compound & space group & theory & mean distance from Nb to its 8 nearest neighbours [Å] & mean distance from Ta to its 8 nearest neighbours [Å] \\
\hline
Ta10Nb2Ru3 intermetallic & #8 & DFT (r2SCAN) & 2.788 & 2.814 \\